DFT results

| Formula | Symmetry | Functional | Result |
|---|---|---|---|
| C₁₀H₇Cl₂NO | P1̄ | r2SCAN+rVV10 | incompressibility 13 GPa |
| Fr₃Am₂Cl₈ | P1̄ | r2SCAN+rVV10 | distance between the nearest americium and chlorine atoms 2.76 angstrom; distance between the nearest francium and chlorine atoms 3.37 angstrom |